Mn2TcO6 in P-31m, no. 162
functional: r2SCANh
net magnetic moment: 0.00 μB/formula unit